formula  symmetry  system  method  computed max. energy gap near EF [eV]  computed E_LUMO − E_HOMO [eV]
β-Al2TiO5  Cmcm  Se substituting for O (next to 2 Al and 1 Ti), 1 in 30  GGA-PBEsol  1.943  1.943
MgLa2GeO6  R-3  As substituting for O, 1 in 18  r²SCANh  1.476  0.000